{"formula": "Mn2FeAl", "sg": "P4/mmm", "xc": "PBEsol", "conventional cell volume (4 atoms) [Å³]": 46.24, "volume per atom [Å³]": 11.56}
{"formula": "VIrAl₂", "sg": "P4/mmm", "xc": "r²SCAN", "conventional cell volume [Å³]": 55.67, "number of formula units Z": 1, "volume per atom [Å³]": 13.92}
{"formula": "Rb2KNbO4", "sg": "I-42m", "xc": "TM", "conventional cell volume [Å³]": 372.0, "number of atoms in the cell": 16}
{"formula": "Ca2Pd2Ge", "sg": "P4/mbm", "xc": "r²SCAN", "conventional cell volume (10 atoms) [Å³]": 209.9}
{"formula": "KAlSeS", "sg": "P1", "xc": "PBEsol", "conventional cell volume [Å³]": 443.8, "number of atoms in the cell": 16}
{"formula": "Mn5Ir2Ga", "sg": "P-4m2", "xc": "r²SCAN", "conventional cell volume (Z = 1) [Å³]": 112.1, "volume per atom [Å³]": 14.01}
{"formula": "Nd3AsSe3", "sg": "R3c", "xc": "r²SCAN+rVV10", "conventional cell volume (hexagonal axes) [Å³]": 1059, "number of atoms in the cell": 42, "volume per atom [Å³]": 25.22}
{"formula": "WTaMoRu5", "sg": "Cm", "xc": "SG4", "conventional cell volume [Å³]": 230.7, "number of atoms in the cell": 16, "volume per atom [Å³]": 14.42}
{"formula": "Au₆In₅Bi", "sg": "R32", "xc": "PBEsol", "conventional cell volume (hexagonal axes, 36 atoms) [Å³]": 807.2}
{"formula": "Sc4PtAg3", "sg": "P4/mmm", "xc": "PET-OMat-S (machine-learned potential)", "conventional cell volume (Z = 1) [Å³]": 158.0}
{"formula": "CaZrN2", "sg": "R-3m", "xc": "r²SCAN", "conventional cell volume (hexagonal axes, 12 atoms) [Å³]": 160.0}
{"formula": "YScInN₃", "sg": "Imm2", "xc": "BLYP", "conventional cell volume (12 atoms) [Å³]": 165.0}